Pd3TlH (#221) by r²SCAN → molar electronic heat capacity C_e 0.5 J/(mol K)
Ba4Y2Cu6O13 (#47) by r²SCAN → molar electronic heat capacity C_e 2 J/(mol K)